r²SCAN run on TiO2 (Pbcn) finished: m*_e along the lightest axis = 1.62 m₀, electron effective mass in the heaviest direction = 1.95 m₀, splitting between the lowest and next conduction bands at the conduction band minimum = 0.03 eV, smallest vertical gap to the next band up among states near the conduction band edge = 0.00 eV, energy of the lowest opposite-spin conduction state above the conduction band minimum = 0.00 eV, m_h* along the lightest direction = 2.74 m₀ [experimental value: TiO2 (anatase, I41/amd): electron mass = 1 m_e (approximate), hole mass = 0.8 m_e (298 K)]